Computed values

compound & space group & theory & result \\
\hline
PdPt9Zn2 & P4/mmm & r2SCAN & per-atom electron population of the occupied Pd(4d) states 9.2; occupied Pd 4d band center relative to the Fermi level -2.89 eV; per-atom electron population of the occupied Pt(5d) states 9.0; occupied Pt 5d band center relative to the Fermi level -3.38 eV; per-atom electron population of the occupied Zn(3d) states 10; occupied Zn 3d band center relative to the Fermi level -7.23 eV \\
monoclinic Sr$_{6}$BiSb$_{2}$P & P2$_{1}$/c, #14 & r²SCAN+rVV10 & per-atom electron population of the occupied Sb(5p) states 4.9; antimony 5p band centre (filled states only, valence band top at zero) -0.98 eV; per-atom electron population of the occupied P(3p) states 5.0; phosphorus 3p band centre (filled states only, valence band top at zero) -1.30 eV \\
monoclinic CdZnTe$_{2}$ & Cm, #8 & r²SCAN+rVV10 & per-atom electron population of the occupied Cd(4d) states 10; cadmium 4d band centre (filled states only, valence band top at zero) -8.44 eV; per-atom electron population of the occupied Zn(3d) states 10; zinc 3d band centre (filled states only, valence band top at zero) -6.89 eV; per-atom electron population of the occupied Te(5s) states 1.9; tellurium 5s band centre (filled states only, valence band top at zero) -11.04 eV \\
rhombohedral CoAu$_{6}$Zn$_{12}$ & R$\bar{3}$m, #166 & r2SCAN & per-atom electron population of the occupied Co(3d) states 8.1; occupied Co 3d band center relative to the Fermi level -1.85 eV; per-atom electron population of the occupied Au(5d) states 9.8; occupied Au 5d band center relative to the Fermi level -4.96 eV; per-atom electron population of the occupied Zn(3d) states 10; occupied Zn 3d band center relative to the Fermi level -7.71 eV \\